Q: What does r²SCAN give for Ge₂TeSe [R3̄m, No. 166]?
A: The average volume of germanium atoms by Bader partitioning is 19.2 Å³, the average volume of tellurium atoms by Bader partitioning is 32.2 Å³ and the average volume of selenium atoms by Bader partitioning is 26.9 Å³.

Q: What does r²SCAN give for In6TeO12 [R-3]?
A: The average volume of indium atoms by Bader partitioning is 11.8 Å³, the average volume of tellurium atoms by Bader partitioning is 8.6 Å³ and the average volume of oxygen atoms by Bader partitioning is 12.9 Å³.

Task: estimate the r2SCAN+rVV10 result for arsenic monosulfide (As₄S₄) [C2/c, No. 15].
Answer: average volume of arsenic atoms by Bader partitioning 22.9 Å³ and average volume of sulfur atoms by Bader partitioning 27.2 Å³

Task: estimate the r²SCAN result for Y₃Ni₃Zn₈ [Immm, No. 71].
Answer: average volume of yttrium atoms by Bader partitioning 15.6 Å³, average volume of nickel atoms by Bader partitioning 15.5 Å³ and average volume of zinc atoms by Bader partitioning 17.2 Å³

Q: What does r²SCAN give for CuAuSe₃ [Pnma, No. 62]?
A: The average volume of copper atoms by Bader partitioning is 14.5 Å³, the average volume of gold atoms by Bader partitioning is 23.1 Å³ and the average volume of selenium atoms by Bader partitioning is 25.9 Å³.

Task: estimate the r²SCAN result for Pd₆Sn₂Te [P6̄2m, No. 189].
Answer: average volume of palladium atoms by Bader partitioning 17.3 Å³, average volume of tin atoms by Bader partitioning 16.7 Å³ and average volume of tellurium atoms by Bader partitioning 18.9 Å³

Task: estimate the r2SCAN+rVV10 result for C12H10CdCl2N6S2 [P2/c].
Answer: average volume of cadmium atoms by Bader partitioning 15.5 Å³, average volume of carbon atoms by Bader partitioning 10.2 Å³, average volume of nitrogen atoms by Bader partitioning 15.7 Å³, average volume of hydrogen atoms by Bader partitioning 4.8 Å³, average volume of sulfur atoms by Bader partitioning 31.8 Å³ and average volume of chlorine atoms by Bader partitioning 32.2 Å³

Q: What does r²SCAN give for Nb₂Fe₃Ni [P6₃/mmc, No. 194]?
A: The average volume of niobium atoms by Bader partitioning is 14.6 Å³, the average volume of iron atoms by Bader partitioning is 12.5 Å³ and the average volume of nickel atoms by Bader partitioning is 12.9 Å³.

Q: What does r2SCAN+U give for Ba2Cu2Cm2Ti2O11 [P4/mmm]?
A: The average volume of barium atoms by Bader partitioning is 21.7 Å³, the average volume of copper atoms by Bader partitioning is 9.8 Å³, the mean atomic basin volume of curium from Bader analysis is 16.2 Å³, the average volume of titanium atoms by Bader partitioning is 6.6 Å³ and the average volume of oxygen atoms by Bader partitioning is 12.1 Å³.

Task: estimate the r²SCAN result for Y₂MgPd₅Zn₂ [P4/mbm, No. 127].
Answer: average volume of yttrium atoms by Bader partitioning 15.1 Å³, average volume of magnesium atoms by Bader partitioning 6.2 Å³, average volume of palladium atoms by Bader partitioning 22.7 Å³ and average volume of zinc atoms by Bader partitioning 12.8 Å³

Q: What does r2SCAN+rVV10 give for CuTeSe₄ [P2/c, No. 13]?
A: The average volume of copper atoms by Bader partitioning is 14.9 Å³, the average volume of tellurium atoms by Bader partitioning is 30.1 Å³ and the average volume of selenium atoms by Bader partitioning is 26.7 Å³.

Task: estimate the r2SCAN+rVV10 result for ZnMnIn4Se8 [P-4].
Answer: average volume of zinc atoms by Bader partitioning 14.9 Å³, average volume of manganese atoms by Bader partitioning 15.3 Å³, average volume of indium atoms by Bader partitioning 20.8 Å³ and average volume of selenium atoms by Bader partitioning 33.5 Å³